Computed values

Crystal; Space group; Method; Remark; Result
MoGaO3; No. 11; PBEsol+SOC; not the ground state; total spin moment 2.99 μB per formula unit
kieserite-type MgSeO4·H2O; No. 15; PBEsol; -; magnetic moment 0.00 μB per formula unit
Cs4Ba3Bi(CO3)4SeF3; No. 187; rev-vdW-DF2; -; net magnetic moment 0.00 μB per formula unit
A15 V3Ni; -; r2SCAN; -; total spin moment per formula unit 0.00 μB
Mn3Ni9Ga4; No. 123; PBE; -; magnetic moment per formula unit 13.59 μB
LaCo6Ni6B6; No. 166; PBE; -; net moment per formula unit 1.10 μB
Mn5AlTe8; No. 156; r2SCAN+rVV10; -; net magnetic moment 0.00 μB per formula unit
Fe2PtPdNi4; No. 123; HSE06; another spin order may be lower; net moment 11.14 μB/formula unit
YCu2O4; No. 88; r2SCAN; -; total spin moment per formula unit 0.00 μB
FeMn3Ni3; No. 1; PBEsol; -; total magnetic moment 0.00 μB/formula unit
K2Mn(SO4)2·2H2O; P-1; B3LYP; in its own antiferromagnetic order; magnetic moment 0.00 μB/formula unit
cubic perovskite BaGeO3; Pm-3m; r2SCAN; -; total magnetic moment per formula unit 0.00 μB
LiCu2TaS4; P-42m; HSE06; -; total magnetic moment 0.00 μB/formula unit
Ag3VS4; No. 215; r2SCAN+rVV10; -; magnetic moment 0.00 μB per formula unit
Cr7Pt; No. 139; PBEsol; "doubtful; another spin order may be lower"; magnetic moment 2.40 μB/formula unit
Th3P4-type U3Sb4; -; r2SCAN+rVV10; -; magnetic moment per formula unit 2.36 μB